Sc6Ir5Al (Immm) / r2SCAN / mean net atomic charge of Sc from Bader analysis: 1.61 e / mean net atomic charge of Ir from Bader analysis: -1.91 e / mean net atomic charge of Al from Bader analysis: -0.10 e
F$_{8}$Sc$_{2}$Sr (C2/m, monoclinic), interstitial F, in the growth that favours it most / r²SCAN with HSE06 band edges / defect formation energy of the +1 charge state for E$_{F}$ at the valence band edge: 1.51 eV / defect formation energy of the 0 charge state for E$_{F}$ at the valence band edge: 2.70 eV / defect formation energy of the -1 charge state for E$_{F}$ at the valence band edge: 4.87 eV
F$_{4}$La$_{2}$S (R$\bar{3}$m, rhombohedral), at 300 K / r2SCAN / phonon frequency at 50% of cumulative κ$_{lat}$ (grain size 100 nm): 77 cm⁻¹ / phonon frequency at 90% of cumulative κ$_{lat}$ (grain size 100 nm): 180 cm⁻¹
MgNi$_{2}$Ta (P4/mmm, tetragonal) / r2SCAN / real part ε$_{1}$ of the complex permittivity for 633 nm light: -6.2 / ε$_{2}$ at 633 nm: 15